formula  symmetry  case  theory  remark  result  expt.
BaPd₂Sb₂  I4/mmm, No. 139  +1.2% strain applied along the [100] axis  PBEsol+DMFT  -  Sommerfeld constant 4.765 mJ/(mol K²)  -
SrGeF₆ (strontium hexafluorogermanate)  R3̄, No. 148  -  r²SCAN  -  constant-volume heat capacity at 50 K 44.0 J/(mol K); constant-volume heat capacity at 100 K 84.0 J/(mol K); constant-volume heat capacity at 200 K 136.8 J/(mol K); constant-volume heat capacity at 298 K 163.2 J/(mol K); constant-volume heat capacity at 600 K 188.8 J/(mol K); constant-volume heat capacity at 1000 K 195.2 J/(mol K)  -
Mn₃MoSc₂  C2/m, No. 12  -  r²SCAN  -  energy above the convex hull 71 meV per atom; cohesive energy E_c 3.93 eV atom⁻¹; N(E_F) 0.86 per eV per atom; bare electronic specific heat coefficient γ 12.12 mJ/(mol K²); ρ 5.73 g/cm^3  -
As₂GaNi₈  Immm, No. 71  -  r²SCAN  -  energy above the convex hull 36 meV per atom; cohesive energy E_c 4.38 eV atom⁻¹; N(E_F) 0.48 per eV per atom; bare electronic specific heat coefficient γ 12.5 mJ/(mol K²); ρ 8.94 g/cm^3  -
CdI2-type zirconium diselenide (ZrSe2)  -  -  r2SCAN+rVV10  -  ρ(300 K) 5.31 g/cm^3; bulk modulus K_0 in the static approximation 29 GPa; K(T = 0 K) 28 GPa; K(T = 300 K) 25 GPa; Cp at 300 K 72.0 J/(mol K); specific heat capacity at 300 K 0.289 J g⁻¹ K⁻¹  density 5.47 g/cm³
ordered Hf₂Ir₂CoNiAl₀.₅Ga₁.₅  Fmm2, No. 42  -  PBEsol+DMFT  -  Sommerfeld constant 25.712 mJ/(mol K²)  -
Co₆CrTi₅  Cmmm, No. 65  -  r²SCAN  -  energy above the convex hull 0.0 meV per atom; cohesive energy E_c 4.96 eV atom⁻¹; N(E_F) 0.41 per eV per atom; bare electronic specific heat coefficient γ 11.6 mJ/(mol K²); ρ 6.83 g/cm^3  -
NaTl2CrF6  Fm-3m  -  r2SCAN+U  -  constant-volume heat capacity at 50 K 77 J/(mol K); constant-volume heat capacity at 100 K 136 J/(mol K); constant-volume heat capacity at 200 K 196 J/(mol K); constant-volume heat capacity at 298 K 220 J/(mol K); constant-volume heat capacity at 600 K 241 J/(mol K); constant-volume heat capacity at 1000 K 246 J/(mol K)  -
Br₆MgV  R3̄, No. 148  (0001) biaxial strain, ε = -1.5%  PBEsol+DMFT  -  Sommerfeld constant 71.496 mJ/(mol K²)  -
C₃Cr₄In₃Sc₂  C2/c, No. 15  -  r²SCAN  -  energy above the convex hull 0.0 meV per atom; cohesive energy E_c 4.62 eV atom⁻¹; N(E_F) 0.29 per eV per atom; bare electronic specific heat coefficient γ 8.0 mJ/(mol K²); ρ 6.42 g/cm^3  -
juangodoyite C₂CuNa₂O₆  P2₁/c, No. 14  -  r²SCAN  -  constant-volume heat capacity at 50 K 36 J/(mol K); constant-volume heat capacity at 100 K 92 J/(mol K); constant-volume heat capacity at 200 K 150 J/(mol K); constant-volume heat capacity at 298 K 180 J/(mol K); constant-volume heat capacity at 600 K 231 J/(mol K); constant-volume heat capacity at 1000 K 255 J/(mol K)  -
orthorhombic perovskite NdO₃Ti  -  -  r2SCAN+U  -  vibrational entropy S_vib at T = 50 K 6.5 J/(mol K); vibrational entropy S_vib at T = 100 K 24.5 J/(mol K); vibrational entropy S_vib at T = 200 K 66.5 J/(mol K); vibrational entropy S_vib at T = 298 K 103.0 J/(mol K); vibrational entropy S_vib at T = 600 K 180.0 J/(mol K); vibrational entropy S_vib at T = 1000 K 241.5 J/(mol K)  -
Ta₄₀W₄₀Si₁₀C₁₀ amorphous alloy  -  -  r²SCAN  a learned potential made the glass  N(E_F) 0.56 per eV per atom; band-structure Sommerfeld coefficient γ_band 1.6 ×10⁻⁴ k_B/K per atom  -
BaCr₃F₁₂Rb₂  R3̄m, No. 166  -  r2SCAN+U  -  energy above the convex hull 32 meV per atom; N(E_F) 0.24 per eV per atom; bare electronic specific heat coefficient γ 10.1 mJ/(mol K²); ρ 3.99 g/cm^3  -
Mn₃PtTe₈  R3̄m, No. 166  -  r2SCAN+rVV10  -  energy above the convex hull 36 meV per atom; cohesive energy E_c 3.42 eV atom⁻¹; N(E_F) 0.40 per eV per atom; bare electronic specific heat coefficient γ 11.2 mJ/(mol K²); ρ 7.08 g/cm^3; E_form (SOC) -0.377 eV atom⁻¹  -
Al₂RhTi  P4mm, No. 99  -  PBEsol+DMFT  -  Sommerfeld constant 9.540 mJ/(mol K²)  -
SrGeO₃ (strontium germanate)  Pm3̄m, No. 221  element: Sr  harmonic phonons in HSE06 (as a correction to r2SCAN's)  -  ω_upper/ω_lower of the lowest phonon gap (HSE06, 1 if none) 1.17; ZPE (HSE06) 62.1 meV per atom; vibrational entropy at 298 K (HSE06) 100.0 J/(mol K); C_V (298 K, harmonic, HSE06) 98.5 J/(mol K); mean vibration frequency ⟨ω⟩ of strontium atoms at the HSE06 level 152 cm-1; average Sr force constant calculated with the HSE06 hybrid functional 135 N/m  -
Nb2WMo  P4/mmm  -  r²SCAN  -  energy above the convex hull 13 meV per atom; cohesive energy E_c 6.70 eV atom⁻¹; N(E_F) 0.53 per eV per atom; bare electronic specific heat coefficient γ 5.00 mJ/(mol K²); ρ 11.55 g/cm^3; E_form (SOC) -0.076 eV atom⁻¹  -
CuGa  C2/m, No. 12  -  r²SCAN  -  energy above the convex hull 54 meV per atom; cohesive energy E_c 3.43 eV atom⁻¹; N(E_F) 0.20 per eV per atom; bare electronic specific heat coefficient γ 0.96 mJ/(mol K²); ρ 7.90 g/cm^3  -
Fe3NiSb12  R-3  -  r²SCAN  -  energy above the convex hull 25 meV per atom; cohesive energy E_c 3.09 eV atom⁻¹; N(E_F) 0.09 per eV per atom; bare electronic specific heat coefficient γ 3.4 mJ/(mol K²); ρ 7.33 g/cm^3; E_form (SOC) -0.010 eV atom⁻¹  -
La6SiP2Te3  C2/m  -  r2SCAN+rVV10  -  energy above the convex hull 2 meV per atom; cohesive energy E_c 5.47 eV atom⁻¹; N(E_F) 0.39 per eV per atom; bare electronic specific heat coefficient γ 11.2 mJ/(mol K²); ρ 5.81 g/cm^3; E_form (SOC) -1.735 eV atom⁻¹  -
Sc2Ni2Zn  C2/c  -  r²SCAN  -  energy above the convex hull 23 meV per atom; cohesive energy E_c 4.24 eV atom⁻¹; N(E_F) 0.64 per eV per atom; bare electronic specific heat coefficient γ 7.50 mJ/(mol K²); ρ 5.77 g/cm^3  -
O₁₁P₃RuSi  R3̄c, No. 167  -  r²SCAN  -  vibrational entropy S_vib at T = 50 K 13 J/(mol K); vibrational entropy S_vib at T = 100 K 51 J/(mol K); vibrational entropy S_vib at T = 200 K 144 J/(mol K); vibrational entropy S_vib at T = 298 K 227 J/(mol K); vibrational entropy S_vib at T = 600 K 432 J/(mol K); vibrational entropy S_vib at T = 1000 K 614 J/(mol K)  -
Al₈Sc₃Ti  R3m, No. 160  -  r²SCAN  -  energy above the convex hull 30 meV per atom; cohesive energy E_c 4.28 eV atom⁻¹; N(E_F) 0.42 per eV per atom; bare electronic specific heat coefficient γ 11.9 mJ/(mol K²); ρ 3.16 g/cm^3  -
Ge₂LaO₇Sc  C2, No. 5  -  r²SCAN  -  vibrational entropy S_vib at T = 50 K 15 J/(mol K); vibrational entropy S_vib at T = 100 K 55 J/(mol K); vibrational entropy S_vib at T = 200 K 143 J/(mol K); vibrational entropy S_vib at T = 298 K 217 J/(mol K); vibrational entropy S_vib at T = 600 K 378 J/(mol K); vibrational entropy S_vib at T = 1000 K 510 J/(mol K)  -
AuGaSnZr  Pmmm, No. 47  -  r²SCAN  -  energy above the convex hull 81 meV per atom; cohesive energy E_c 4.23 eV atom⁻¹; N(E_F) 0.38 per eV per atom; bare electronic specific heat coefficient γ 3.60 mJ/(mol K²); ρ 10.27 g/cm^3; E_form (SOC) -0.436 eV atom⁻¹  -
CoNi3  R-3m  (11-20) surface, 3.7 Å film  PBEsol+DMFT  -  Sommerfeld constant 204.12 mJ/(mol K²)  -
Ir₂Rh  Immm, No. 71  -  PBEsol+DMFT  -  Sommerfeld constant 7.137 mJ/(mol K²)  -
IrMnO₆Zn  P3̄1c, No. 163  -  r2SCAN+U  -  vibrational entropy S_vib at T = 50 K 8.1 J/(mol K); vibrational entropy S_vib at T = 100 K 35.1 J/(mol K); vibrational entropy S_vib at T = 200 K 97.2 J/(mol K); vibrational entropy S_vib at T = 298 K 154.8 J/(mol K); vibrational entropy S_vib at T = 600 K 286.2 J/(mol K); vibrational entropy S_vib at T = 1000 K 394.2 J/(mol K)  -
ordered Hg₀.₅Cd₀.₂₅Zn₀.₂₅S  I4̄2m, No. 121  -  r²SCAN  -  constant-volume heat capacity at 50 K 18.6 J/(mol K); constant-volume heat capacity at 100 K 30.8 J/(mol K); constant-volume heat capacity at 200 K 42.8 J/(mol K); constant-volume heat capacity at 298 K 46.4 J/(mol K); constant-volume heat capacity at 600 K 49.0 J/(mol K); constant-volume heat capacity at 1000 K 49.6 J/(mol K)  -
B₂Ru₅ScV₂  Cmmm, No. 65  -  r²SCAN  -  energy above the convex hull 0.0 meV per atom; cohesive energy E_c 6.26 eV atom⁻¹; N(E_F) 0.51 per eV per atom; bare electronic specific heat coefficient γ 12.0 mJ/(mol K²); ρ 8.93 g/cm^3  -
CaCu5-type Cu₅Sr  -  -  r²SCAN  -  energy above the convex hull 0.0 meV per atom; cohesive energy E_c 3.59 eV atom⁻¹; N(E_F) 0.47 per eV per atom; bare electronic specific heat coefficient γ 6.60 mJ/(mol K²); ρ 7.16 g/cm^3  -